- Al4C2SeS [I-4, #82], gap: HSE06, wavelength: 193, period: 100, width: 30, height: 150: an index that was given by hand (remark: with an index that was given by hand) wire-grid polarizer extinction ratio at 193 nm 27.1 dB, transmittance of the wire-grid polariser at a wavelength of 193 nm 28 %, film refractive index at 193 nm 2.13, extinction coefficient k of the film at 193 nm 1.88
- BaGeS3 [P21/c, #14], gap: HSE06, wavelength: 193, period: 100, width: 30, height: 150: an index that was given by hand (remark: with an index that was given by hand) wire-grid polarizer extinction ratio at 193 nm 41.4 dB, transmittance of the wire-grid polariser at a wavelength of 193 nm 29 %, film refractive index at 193 nm 2.17, extinction coefficient k of the film at 193 nm 1.10
- CuNbO3F [P-1, #2]: Meep, on r2SCAN+U with the gap of HSE06 wire-grid polarizer extinction ratio at 193 nm 27.8 dB, transmittance of the wire-grid polariser at a wavelength of 193 nm 26 %
- silver thiophosphate [Pmn21, #31], gap: own, wavelength: 193, period: 100, width: 30, height: 150: Meep, on r2SCAN+rVV10 wire-grid polarizer extinction ratio at 193 nm 34.3 dB, transmittance of the wire-grid polariser at a wavelength of 193 nm 26 %